First-principles data

## Sn3C2Ge (I-4m2)
PET-OMAD-S (machine-learned potential) results
volume of the unit cell: 234.1 Å³
number of atoms in the cell: 12
volume per atom: 19.51 Å³

## CaLa (P4/mmm)
LDA results
conventional cell volume: 69.93 Å³
number of atoms in the cell: 2

## tetrahydroxydiborane (H4B2O4) (P2_1/c)
PBE0 results
cell volume (Z = 4): 440.0 Å³

## Sc2Ge2O7 (Fd-3m)
r²SCAN results
unit-cell volume (Z = 8): 887.0 Å³

## Ti4HfSiN2 (P-6m2)
SevenNet-0 (machine-learned potential) results
cell volume: 113.0 Å³
number of formula units Z: 1

## HgZn3Te3S (Cm)
r²SCAN results
unit cell volume: 444.4 Å³
number of formula units Z: 2

## Ta4Al2CN (P-3m1)
PET-OMat-S (machine-learned potential) results
conventional cell volume (Z = 1): 114.5 Å³

## YZr2Ga2 (P4/mbm)
r²SCAN results
unit cell volume (Z = 2): 213.8 Å³

## FeCo5Ga2 (I4/mmm)
r²SCAN results
unit cell volume (16 atoms): 185.3 Å³
volume per atom: 11.58 Å³

## Hf3ZrPd4Ge4 (Pm)
PBEsol results
unit cell volume: 198.2 Å³
number of atoms in the cell: 12
volume per atom: 16.52 Å³

## V5Se4 (I4/m)
r²SCAN results
volume of the conventional unit cell (Z = 2): 328.0 Å³
volume per atom: 18.22 Å³

## LaPdGa2Al4 (P4/mmm)
PBEsol results
unit cell volume: 148.4 Å³
number of atoms in the cell: 8

## KScSe2 (R-3m)
PBEsol results
unit cell volume (hexagonal axes, Z = 3): 304.3 Å³

## Rb2CdSnCl6 (R-3)
r²SCAN results
unit cell volume (hexagonal axes, Z = 3): 912.7 Å³
volume per atom: 30.42 Å³

## Nb6CrOsRu4 (Immm)
r²SCAN results
volume of the conventional unit cell: 374.5 Å³
number of atoms in the cell: 24

## BiSmCuO4 (I4mm)
PBE results
cell volume: 195.8 Å³
number of formula units Z: 2

## ZrCrSb2 (P-3m1)
SevenNet-l3i5 (machine-learned potential) results
remark: not the ground state
unit cell volume (Z = 1): 90.85 Å³

## FeCo2Ni9 (P4/mmm)
PBEsol results
volume of the conventional unit cell: 125.3 Å³
number of formula units Z: 1

## half-Heusler ZrRuTe
PET-OMat-S (machine-learned potential) results
unit-cell volume (12 atoms): 252.2 Å³

## TiWS2Se2 (Cm)
rVV10 results
unit-cell volume (12 atoms): 244.8 Å³

## BaPbHfZrO6 (Pmmm)
optB88-vdW results
conventional cell volume: 147.5 Å³
number of atoms in the cell: 10

## LiNiCuZnSb2 (I2_12_12_1)
r2SCAN+rVV10 results
volume of the conventional unit cell: 424.8 Å³
number of formula units Z: 4
volume per atom: 17.70 Å³

## Ti3NiRh2 (P4/mmm)
r²SCAN results
unit cell volume (Z = 1): 85.57 Å³

## KInZrCl6 (P-31c)
r2SCAN+rVV10 results
volume of the conventional unit cell (18 atoms): 559.4 Å³

## lead pyroantimonate (Pb2Sb2O7) (Ima2)
r2SCANh results
volume of the conventional unit cell (44 atoms): 615.6 Å³

## In2SeCl4 (I4/mmm)
PBEsol results
unit cell volume (14 atoms): 410.1 Å³
volume per atom: 29.29 Å³

## ScInPo2 (P-3m1)
r²SCAN results
cell volume V: 135.0 Å³
number of formula units Z: 1

## zinc-blende BP (F-43m)
PET-OMat-S (machine-learned potential) results
volume of the unit cell: 93.93 Å³
number of atoms in the cell: 8

## Hf2Zr2C3As (R-3m)
PET-MAD-S 1.6 (machine-learned potential) results
volume of the conventional unit cell (hexagonal axes, Z = 3): 346.8 Å³

## gamma''-NbNi3 (I4/mmm)
PBEsol results
unit cell volume (Z = 2): 95.12 Å³

## Rb2KTeH (P4/mmm)
r²SCAN results
unit cell volume: 169.0 Å³
number of atoms in the cell: 5
volume per atom: 33.80 Å³

## BaMg (Cmcm)
HSE06 results
remark: doubtful: it relaxed to a cell whose proportions differ from the given one's by over 8%
conventional cell volume (8 atoms): 357.4 Å³